DFT results

Compound & Symmetry & Functional & Result \\
\hline
ScAlV$_2$O$_8$ & I$\bar{4}$m2, No. 119 & GGA-PBEsol & unit cell volume (24 atoms) 261.4 Å³; volume per atom 10.89 Å³ \\
Na$_2$NiCoO$_4$ & Imma, No. 74 & r²SCAN & volume of the conventional unit cell 299.5 Å³; number of atoms in the cell 32 \\
IrRhZnSn & F$\bar{4}$3m, No. 216 & r²SCAN & unit-cell volume 241.7 Å³; number of formula units Z 4 \\
Ni$_2$CuSn & P4/mmm, No. 123 & HSE06 & unit cell volume (4 atoms) 52.13 Å³; volume per atom 13.03 Å³ \\
MnCo3B4 & Pm & SevenNet-0 (machine-learned potential) & cell volume V (8 atoms) 62.86 Å³ \\
Ba3FeSn2O9 & P-3m1 & r²SCAN & unit cell volume 203.1 Å³; number of atoms in the cell 15; volume per atom 13.54 Å³ \\
GdCuSb2 & P4/nmm & r²SCAN & unit-cell volume 185.1 Å³; number of formula units Z 2 \\
GaInAs$_2$ & P3m1, No. 156 & PET-OMAD-S (machine-learned potential) & cell volume 204.1 Å³; number of atoms in the cell 8 \\
HfCoNiSi$_2$ & Cccm, No. 66 & MACE-MPA-0 (machine-learned potential) & unit cell volume (Z = 4) 271.5 Å³; volume per atom 13.57 Å³ \\
fcc Ir & Fm-3m & revPBE & unit cell volume 58.31 Å³; number of atoms in the cell 4; volume per atom 14.58 Å³ \\
V4SiCO8 & P-1 & r2SCAN+U & unit cell volume (28 atoms) 323.1 Å³ \\
TiNb$_5$ & C2/m, No. 12 & BLYP & unit cell volume (Z = 2) 223.4 Å³ \\